Simulation summary

compound, symmetry, functional, result
tetragonal SrCa2Ti2O7, "I4/mmm, no. 139", DFT (r2SCAN), Fröhlich coupling constant α for electrons 2.60; Eb (electron polaron) 200 meV; electron polaron effective mass 1.6 m_0; hole Fröhlich coupling constant 3.39; polaronic binding energy of a hole 269 meV; polaron-renormalized hole effective mass 3.4 m_0
BaPd(SO4)2, C2/m, DFT (r2SCAN), Fröhlich coupling constant α for electrons 12.2; hole Fröhlich coupling constant 13.1; average ħω_LO 38 meV
monoclinic KSbB2O6, "Cc, no. 9", DFT (r2SCAN), Fröhlich coupling constant α for electrons 2.76; Eb (electron polaron) 171 meV; electron polaron effective mass 1.1 m_0; hole Fröhlich coupling constant 7.78; average ħω_LO 59 meV
trigonal LaNb7O19, "P321, no. 150", DFT (r2SCAN), Fröhlich coupling constant α for electrons 4.47; Eb (electron polaron) 389 meV; average ħω_LO 81 meV